formula; space group; method; remark; net moment per formula unit [μB]
orthorhombic NbPtGe (niobium platinum germanide); Pnma; DFT-PBE; -; 0.00
monoclinic Mg2MnCl6 (magnesium manganese chloride); C2/m; rVV10; another spin order may be lower; 5.00
TlGeCl2F; P21/m; optB86b-vdW; -; 0.00
monoclinic manganous ferrite (MnFe2O4); Pc; r2SCAN+U; -; 0.00
monoclinic Co5B2 (cobalt boride); C2/c; DFT (LDA); another spin order may be lower; 4.61
monoclinic Ge4SiS6; Cc; r2SCAN+rVV10; -; 0.00
K2Mn2PAs; P4mm; DFT-PBE; -; 0.00
dolerophanite (copper(II) oxysulfate); -; SCAN; -; 1.00
orthorhombic rubidium calcium trifluoride; -; DFT (r2SCAN); -; 0.00
monoclinic copper magnesium tin sulfide (Cu2MgSnS4); Pm; DFT (r2SCAN); -; 0.00
NbVIr2O8; Immm; PBEsol+U; another spin order may be lower; 0.99
orthorhombic Rh-Ir compound Rh2Ir; Cmcm; DFT (r2SCAN); -; 0.00